1. InAl$_4$N$_2$As$_3$ (#119): DFT-PBEsol unit cell volume (Z = 2) 351.5 Å³, volume per atom 17.57 Å³
2. FeGaGe (#69): DFT-r2SCAN cell volume 350.4 Å³, number of atoms in the cell 24